Calculated properties

BEEF-vdW predicts that W₈V [I4/mmm, No. 139] has a unit cell volume of 286.1 Å³ and a number of formula units Z of 2.
PET-OMAD-S+D3(BJ) (machine-learned potential) gives Cs2TlBiBr6 [Fm-3m] a cell volume (Z = 4) of 1558 Å³ and a volume per atom of 38.94 Å³.
PET-MAD-S 1.6 (machine-learned potential) gives Mg₅CaSe₆ [C2/m, No. 12] a unit cell volume (Z = 2) of 514.9 Å³.
PBE+D3(BJ) predicts that AuAlO2 [P4/mmm] has a volume of the unit cell of 50.37 Å³ and a number of atoms in the cell of 4.
PBEsol predicts that Sc₄As₂PSe [P2/m, No. 10] has a conventional cell volume of 155.0 Å³ and a number of atoms in the cell of 8.
r2SCAN predicts that CdPb₃S₂Se₂ [R3̄m, No. 166] has a cell volume (hexagonal axes) of 629.9 Å³, a number of formula units Z of 3 and a volume per atom of 26.25 Å³.
LDA gives chalcopyrite copper indium ditelluride a unit cell volume of 454.8 Å³ and a number of formula units Z of 4.
HSE06 predicts that Sn₃Tl₇ [C2/m, No. 12] has a cell volume (20 atoms) of 588.5 Å³.
MACE-MPA-0 (machine-learned potential) gives BaPbF6 [R-3m] a unit cell volume (hexagonal axes) of 407.7 Å³ and a number of atoms in the cell of 24.
vdW-DF gives CdLaPTe [R3̄m, No. 166] a unit cell volume (hexagonal axes) of 790.9 Å³ and a number of formula units Z of 6.
PBE predicts that AlGaIn₂Se₆ [R3, No. 146] has a volume of the conventional unit cell (hexagonal axes) of 725.4 Å³ and a number of formula units Z of 3.
r2SCAN+U gives CrGeO₄H [Pm, No. 6] a unit cell volume of 59.71 Å³ and a number of atoms in the cell of 7.